DFT results

Task: estimate the r2SCAN0 result for Hf2Au [I4/mmm].
Answer: unit cell volume 122.0 Å³ and number of formula units Z 2

Q: What does r2SCAN+rVV10 give for Fe2CuAuP2 [Cm]?
A: The volume of the unit cell (Z = 8) is 606.7 Å³ and the volume per atom is 12.64 Å³.

Q: What does PET-OMAD-S (machine-learned potential) give for Mg4Rh5Zn [P4/mmm]?
A: The cell volume is 143.1 Å³ and the number of atoms in the cell is 10.

Q: What does Stillinger-Weber (force field) give for Zn5HgS3Te3 [P3m1]?
A: The unit cell volume (12 atoms) is 300.2 Å³.

Q: What does r²SCAN give for WNi6Sn [P4/mmm]?
A: The conventional cell volume (Z = 1) is 96.99 Å³.

Task: estimate the r²SCAN result for CuHfO3 [P-1].
Answer: unit cell volume 129.2 Å³ and number of formula units Z 2

Task: estimate the PET-OMat-S (machine-learned potential) result for Sc6MnGeN [F-43m].
Answer: conventional cell volume 677.4 Å³ and number of formula units Z 4

Q: What does r²SCAN give for CdCoAl4O8 [F-43m]?
A: The cell volume (Z = 4) is 560.0 Å³ and the volume per atom is 9.999 Å³.

Task: estimate the PBEsol result for Cu3NbSe3S [R3m].
Answer: unit cell volume (hexagonal axes) 513.3 Å³ and number of formula units Z 3

Q: What does PET-OMat-S (machine-learned potential) give for TiCoIrPt [P4222]?
A: The unit-cell volume (Z = 4) is 231.1 Å³.

Q: What does PBEsol give for Ti2GeC MAX phase [P63/mmc]?
A: The unit-cell volume is 104.0 Å³ and the number of formula units Z is 2.

Task: estimate the TM result for Ca2RhAl3 [R-3m].
Answer: cell volume (hexagonal axes) 347.7 Å³, number of formula units Z 3 and volume per atom 19.31 Å³

Task: estimate the r²SCAN result for KCsMg2As2 [P4mm].
Answer: volume of the conventional unit cell 177.3 Å³ and number of formula units Z 1

Task: estimate the PBE result for InGaSbAs [R3m].
Answer: unit-cell volume (hexagonal axes, 12 atoms) 363.3 Å³ and volume per atom 30.28 Å³

Q: What does r²SCAN give for Li3ScHfO5 [Cm]?
A: The unit cell volume (Z = 2) is 204.4 Å³ and the volume per atom is 10.22 Å³.

Task: estimate the TM result for Mn3MoRu2 [P4/mmm] (remark: doubtful).
Answer: cell volume 79.77 Å³ and number of formula units Z 1

Task: estimate the PBE result for InGaAs2 [P3m1].
Answer: cell volume V 106.8 Å³ and number of formula units Z 1

Q: What does PBE give for Lu [P63/mmc]?
A: The conventional cell volume (2 atoms) is 58.29 Å³.

Task: estimate the r2SCAN+U result for CrTa3(PO4)6 [R3].
Answer: cell volume V (hexagonal axes) 1424 Å³, number of formula units Z 3 and volume per atom 13.96 Å³

Task: estimate the r2SCAN+rVV10 result for Mg2MoSe3 [P1].
Answer: unit-cell volume (36 atoms) 766.1 Å³

Q: What does PBEsol give for aluminum vanadate [C2/m]?
A: The conventional cell volume is 255.0 Å³, the number of atoms in the cell is 24 and the volume per atom is 10.62 Å³.

Q: What does r²SCAN give for Mn5GeSi2 [Amm2]?
A: The conventional cell volume is 417.9 Å³, the number of atoms in the cell is 32 and the volume per atom is 13.06 Å³.

Q: What does PET-MAD-S 1.6 (machine-learned potential) give for WTa6 [C2/m]?
A: The volume of the unit cell is 248.4 Å³ and the number of atoms in the cell is 14.

Q: What does PET-OMat-S (machine-learned potential) give for PtPd6Cd [P4/mmm]?
A: The conventional cell volume (8 atoms) is 126.7 Å³.

Q: What does r²SCAN give for SrY2Rh9 [R-3m]?
A: The conventional cell volume (hexagonal axes) is 627.1 Å³, the number of formula units Z is 3 and the volume per atom is 17.42 Å³.

Task: estimate the r2SCAN+rVV10 result for ScCoPdIn [P4/nmm].
Answer: cell volume 129.5 Å³, number of atoms in the cell 8 and volume per atom 16.19 Å³

Task: estimate the vdW-DF3-opt2 result for YScPd2 [Fm-3m].
Answer: unit cell volume 310.6 Å³ and number of formula units Z 4

Q: What does PBE give for α-Ga4GeO8 [C2/m]?
A: The unit cell volume (26 atoms) is 295.3 Å³.

Q: What does r²SCAN give for GdLu5N6 [C2/m]?
A: The unit cell volume is 327.3 Å³, the number of formula units Z is 2 and the volume per atom is 13.64 Å³.

Task: estimate the r²SCAN result for In3P2Sb [I-4m2].
Answer: cell volume (12 atoms) 342.1 Å³

Task: estimate the r2SCAN+rVV10 result for VW3Se8 [P-6m2].
Answer: unit-cell volume 249.2 Å³ and number of formula units Z 1

Task: estimate the PET-MAD-S 1.6 (machine-learned potential) result for Tl2Te5 [C2/m].
Answer: cell volume (14 atoms) 504.1 Å³